DFT results

Q: What does r2SCAN+rVV10 give for Al3Sc(111) bonded to RuO2(101) (rutile structure)?
A: The spacing is 1.03 Å.

Task: estimate the r2SCAN+rVV10 result for Cr(110) bonded to Sn-terminated CaSnO3(010) (orthorhombic perovskite structure) (remark: the interface didn't stay intact).
Answer: spacing 1.26 Å

Task: estimate the r2SCAN+rVV10 result for Ni(111) bonded to Sb2O3(100) (valentinite structure).
Answer: spacing 2.05 Å

Task: estimate the r2SCAN+rVV10 result for CuPd(110) bonded to Ti-terminated Ti2AlC(0001) (211 MAX structure).
Answer: spacing 2.17 Å

Q: What does r2SCAN+rVV10 give for Pt(111) bonded to Al2O3(01−12) (corundum structure)?
A: The spacing is 2.11 Å.

Task: estimate the r2SCAN+rVV10 result for Ir(111) bonded to LaGaO3(120) (orthorhombic perovskite structure).
Answer: spacing 1.97 Å

Task: estimate the r2SCAN+rVV10 result for Rh(111) bonded to Pb-terminated PbTiO3(100) (tetragonal perovskite structure).
Answer: spacing 2.29 Å

Q: What does r2SCAN+rVV10 give for Ta(110) bonded to YAlO3(100) (orthorhombic perovskite structure)?
A: The spacing is 1.89 Å.

Q: What does r2SCAN+rVV10 give for V(110) bonded to TiO2(101) (rutile structure)?
A: The spacing is 1.33 Å.

Q: What does r2SCAN+rVV10 give for Au(111) bonded to Al2O3(01−12) (corundum structure)?
A: The spacing is 2.36 Å.

Q: What does r2SCAN+rVV10 give for Y(0001) on NaCl(110) (rock salt structure)?
A: The spacing is 2.28 Å.

Task: estimate the r2SCAN+rVV10 result for monolayer antimonene in contact with TaN(100) (remark: the sheet didn't stay whole).
Answer: spacing 2.77 Å, work function of the contact 3.14 eV and change of vacuum level on adding the sheet 0.871 eV

Task: estimate the r2SCAN+rVV10 result for Pt3Sn(111) bonded to TiO2(110) (rutile structure).
Answer: spacing 2.06 Å

Q: What does r2SCAN+rVV10 give for Rh(111) bonded to In2O3(0001) (corundum structure)?
A: The spacing is 2.24 Å.

Q: What does r2SCAN+rVV10 give for Al(111) bonded to C-terminated Ti3AlC(001) (antiperovskite structure)?
A: The spacing is 1.87 Å.

Q: What does r2SCAN+rVV10 give for Nb(110) bonded to B-terminated TiB2(0001) (aluminium diboride structure)?
A: The spacing is 1.76 Å.